Simulation summary

compound; symmetry; theory; cell volume [Å³]; number of atoms in the cell
Ba2ZnO3; P-3m1; rMS-RPBEl; 103.4; 6